Simulation summary

Ni<sub>7</sub>V in Fm-3m by r²SCAN => energy above the hull (EAH) 65 meV atom⁻¹, cohesive energy per atom 4.70 eV per atom, DOS at the Fermi level 0.86 per eV per atom, band value of the electronic specific heat coefficient 16.16 mJ/(mol K²), ρ 8.94 g cm⁻³